First-principles data

[r2SCAN+rVV10 and r2SCAN] ordered Hg₀.₂₅Cd₀.₇₅S (P4̄3m, #215): effective e33 along the optimum direction = 0.50 C m⁻², maximum d33 over all directions = 10.6 pC/N, maximum shear piezoelectric response d_shear = 18.4 pC/N, unsigned hydrostatic piezo coefficient dh = 0.0 pC/N, largest longitudinal piezoelectric voltage constant = 97.5 mV m/N, highest thickness coupling coefficient k_t² = 2.5 %
[r2SCAN+rVV10] C₄H₆O₄ (P2₁/c, #14): bulk-to-shear modulus ratio = 1.84, compressional wave velocity = 4.93 km/s, transverse sound velocity = 2.77 km/s, average sound velocity = 3.08 km/s, Debye temperature = 458 K, κ_min = 1.5 W/(m K)
[r2SCAN] B1 F4 Li1 (P3₁21, #152) (remark: signs depend on the cell's orientation): r41^el = 0.00 pm/V, r11^el = -0.10 pm/V
[r2SCAN] ordered BeCdGe₂As₀.₁₂₅P₃.₈₇₅ (P1, #1), (101̄) slab (remark: may be polar): surface energy γ = 1.00 J m⁻²
[r2SCAN+rVV10] amorphous Si72Ti16Al12 oxide (remark: a learned potential made the glass): k_min(300 K) in the Cahill-Pohl model = 1.1 W/(m K), Cahill-Pohl lower limit to the thermal conductivity at high T = 1.2 W/(m K), P-wave velocity VP = 5.76 km/s, transverse sound velocity vt = 3.48 km/s
[HSE06] Ni2 O7 Sc2 (Fd3̄m, #227), (110) slab, top layer half a layer of O, then half a layer of NiSc, half a layer of O and NiScO₃, from the bulk band edges: E_vac − E_CBM = 5.52 eV
[r2SCAN+U] Ca1 Cr2 La2 O12 Ti2 (C2, #5): maximum spin moment within an atomic sphere = 1.63 μ_B, ΔE (lowest non-altermagnetic order minus lowest altermagnetic order) = -10 meV per magnetic atom
[HSE06] alpha-quartz SiO₂ (P3₂21, #154), point defect F_O: metastable ε(+/0) − Ev = 5.45 eV, metastable Ec − ε(+/0) = 2.33 eV, metastable ε(0/-) − Ev = 4.91 eV, metastable Ec − ε(0/-) = 2.88 eV
[r2SCAN] ordered Cd₀.₂Zn₀.₈Se (I4̄m2, #119): phonon free energy at 50 K = 26 meV/atom, phonon free energy at 100 K = 21 meV/atom, phonon free energy at 298 K = -36 meV/atom, phonon free energy at 600 K = -184 meV/atom, phonon free energy at 1000 K = -440 meV/atom
[r2SCAN] full-Heusler LiPd₂Ge: E_form = -0.59 eV/atom
[r2SCAN+U+rVV10] K3PbMn2Cl9 (P-3m1): electron effective mass mn* (density of states) = 4.0 m_0, 300 K effective density of conduction-band states NC = 2e+20 cm⁻³, energy difference from the first conduction band to the next with the same spin = 0.34 eV, mh* = 2.4 m_0, density-of-states mass md* for holes = 3.6 m_0, effective density of states in the valence band at room temperature = 1.7e+20 cm⁻³
[r2SCAN] Cd5 Mg1 S6 (P3m1, #156), point defect Te_S (site 2 of 6), 1/18 substitution: substitutional energy = 0.81 eV